According to PBEsol, Ba4As2HBr [R-3m] has a unit cell volume (hexagonal axes) of 797.4 Å³ and a number of formula units Z of 3. According to HSE06, BaGaSiH [P3m1] has a unit cell volume (4 atoms) of 82.80 Å³. According to PBE, Co2LiCuO8 [Immm] has a unit cell volume of 235.1 Å³ and a number of formula units Z of 2. According to r2SCAN, gamma-Cu3Sn has a volume of the conventional unit cell (16 atoms) of 225.0 Å³. According to MACE-MPA-0 (machine-learned potential), ordered Sn0.5Ge0.5O2 [P2] has a unit cell volume of 295.8 Å³ and a number of atoms in the cell of 18. According to PBE, SiSn [R-3m] has a unit cell volume (hexagonal axes) of 337.0 Å³ and a number of formula units Z of 6. According to SevenNet-l3i5 (machine-learned potential), Zr2WTiO8 [Pm] has a unit-cell volume (12 atoms) of 149.2 Å³ and a volume per atom of 12.43 Å³. According to HSE06, SrLaAu2P2 [P-3m1] has a unit cell volume (Z = 1) of 136.5 Å³. According to r2SCAN+SOC, NbIrCu4 [F-43m] has a conventional cell volume (Z = 4) of 303.2 Å³. At the r2SCAN+rVV10 level, αII-VO(PO4) shows a unit cell volume of 153.0 Å³ and a number of atoms in the cell of 14. At the r2SCAN level, TiNb2WC4 [R3m] shows a unit-cell volume (hexagonal axes, Z = 3) of 257.7 Å³. At the AM05 level, ordered HgS0.5Se0.5 [P-4m2] shows a cell volume of 110.0 Å³ and a number of atoms in the cell of 4. At the r2SCAN level, Zr2Ge [I4/mcm] shows a unit cell volume (12 atoms) of 240.5 Å³ and a volume per atom of 20.04 Å³. According to BLYP+D3(BJ), CsCuC2 [P42/mmc] has a unit cell volume of 221.7 Å³ and a number of atoms in the cell of 8. At the PBEsol level, SrPbTi2O6 [Pmm2] shows a unit cell volume (Z = 1) of 121.2 Å³. According to PBEsol, BSbGaAl2As5 [R3m] has a volume of the unit cell (hexagonal axes) of 673.5 Å³ and a number of atoms in the cell of 30. According to PET-MAD-S 1.6 (machine-learned potential), Cu5CoSn2 [Pmm2] has a unit-cell volume of 108.9 Å³ and a number of atoms in the cell of 8. According to PBE, La3MnBi5 [P6_3/mcm] has a cell volume V of 544.9 Å³, a number of atoms in the cell of 18 and a volume per atom of 30.27 Å³. According to PBE, Ge2SSe3 [C2] has a cell volume V of 343.8 Å³ and a number of formula units Z of 2. According to r2SCAN, ordered In1.25Ga0.25Al0.5NSb [Pm] has a volume of the unit cell of 357.2 Å³, a number of atoms in the cell of 16 and a volume per atom of 22.32 Å³. According to r2SCAN+U, V5F18 [C2/m] has a unit cell volume of 805.5 Å³ and a number of formula units Z of 2. According to r2SCAN, FrLiSnF6 [P312] has a cell volume of 169.3 Å³ and a number of atoms in the cell of 9. According to r2SCAN, ordered Mg0.25Cd0.75O [Cmmm] has a volume of the conventional unit cell (16 atoms) of 195.1 Å³. According to r2SCAN, Co3GaGe3 [C2] has a cell volume (Z = 4) of 381.6 Å³. At the PBEsol level, Hg3S2Te [Imm2] shows a unit cell volume of 337.6 Å³ and a number of atoms in the cell of 12. According to HSE06, Cd2LaS3 [P-3m1] has a volume of the unit cell (Z = 1) of 134.0 Å³. At the r2SCAN+U level, Magnéli phase V9O17 shows a unit cell volume (Z = 2) of 521.6 Å³ and a volume per atom of 10.03 Å³. At the r2SCAN level, KFeAlH6 [C2] shows a volume of the unit cell of 186.3 Å³, a number of atoms in the cell of 18 and a volume per atom of 10.35 Å³. According to r2SCAN+D3(BJ), Y3Sc2InN6 [C2/m] has a cell volume V of 315.7 Å³, a number of formula units Z of 2 and a volume per atom of 13.15 Å³. According to r2SCAN, LiLa2PuS5 [Cmc21] has a cell volume V of 825.5 Å³ and a number of atoms in the cell of 36. According to r2SCAN, KCu4S3 [P4/mmm] has a volume of the unit cell (8 atoms) of 138.3 Å³. According to r2SCAN, AuIn2Sn2Sb [R-3m] has a unit cell volume (hexagonal axes, Z = 3) of 463.3 Å³ and a volume per atom of 25.74 Å³.